Computed values

formula & space group & method & result \\
\hline
trigonal Au2Cu & P-3m1 & EAM (force field) & unit-cell volume 46.40 Å³; number of formula units Z 1 \\
cubic CuBeAs & F-43m & r2SCAN & unit-cell volume (12 atoms) 170.6 Å³ \\
monoclinic Na2DyHoTe4 & P2/m & r2SCAN+rVV10 & unit-cell volume 246.5 Å³; number of formula units Z 1; volume per atom 30.81 Å³ \\
tetragonal Nd2MnO4 & I4/mmm & PBEsol & unit-cell volume (14 atoms) 182.5 Å³; volume per atom 13.04 Å³ \\
Ti3Ta2V4WO20 & Cmm2 & r2SCAN+U & unit-cell volume (60 atoms) 646.2 Å³ \\
tetragonal DySc2Ru2Ir & P4/mmm & r2SCAN & unit-cell volume 103.6 Å³; number of formula units Z 1 \\
monoclinic indium tantalate & C2/m & HSE06 & unit-cell volume 340.4 Å³; number of atoms in the cell 24 \\
cubic Mg3ZnSe4 & P-43m & PET-MAD-S 1.6 (machine-learned potential) & unit-cell volume 203.3 Å³; number of formula units Z 1 \\
tetragonal HfTiIr2Au2Ga2 & P-4m2 & r2SCAN & unit-cell volume 127.9 Å³; number of atoms in the cell 8 \\
orthorhombic cerium tritelluride & Cmcm & SCAN & unit-cell volume (Z = 4) 507.0 Å³ \\
orthorhombic NaNb8O14 & Pbam & r2SCAN & unit-cell volume (Z = 2) 562.6 Å³ \\
tetragonal Pd20AgAu3 & I4/mmm & EAM (force field) & unit-cell volume (48 atoms) 723.6 Å³ \\
hexagonal BaTiO3 & P63/mmc & PBEsol & unit-cell volume (Z = 6) 388.6 Å³ \\
monoclinic KNiO & C2/m & r2SCAN+rVV10 & unit-cell volume (12 atoms) 247.2 Å³; volume per atom 20.60 Å³ \\
orthorhombic In3AlSbP3 & Pmm2 & HSE06 & unit-cell volume 211.3 Å³; number of formula units Z 1 \\
trigonal InBN2 & P3m1 & MACE-MPA-0 (machine-learned potential) & unit-cell volume (4 atoms) 42.49 Å³; volume per atom 10.62 Å³ \\